DFT results

We ran DFT (r2SCAN) on Cd2SiGeP2Bi2 (space group C2) and found that its average distance from Ge to its 2 nearest neighbors is 2.404 Å and its average distance from Si to its 2 nearest neighbors is 2.291 Å.